Calculated properties

compound & symmetry & case & functional & RPBE adsorption energy of N [eV] \\
\hline
GdCo2Ni2B & Cmm2 & (001) face & RPBE & -0.52 \\